Simulation summary

crystal & symmetry & method & result \\
\hline
Pb2MoO5 & C2/m & r2SCAN & electron Frohlich coupling 4.08; electron polaron binding 147 meV; electron polaron mass 3.0 m_e; hole Frohlich coupling 6.37; mean longitudinal polar phonon 34 meV \\
AgZrO(PO4) & C2/c & r2SCAN & electron Frohlich coupling 2.84; electron polaron binding 166 meV; electron polaron mass 1.0 m_e; mean longitudinal polar phonon 56 meV \\
AgF6InZn & P-31c & r2SCAN & electron Frohlich coupling 3.72; electron polaron binding 143 meV; electron polaron mass 1.1 m_e; hole Frohlich coupling 12.3; mean longitudinal polar phonon 36 meV \\
Li6O4Zn & P4_2/nmc & r2SCAN & electron Frohlich coupling 2.26; electron polaron binding 180 meV; electron polaron mass 0.94 m_e; mean longitudinal polar phonon 77 meV \\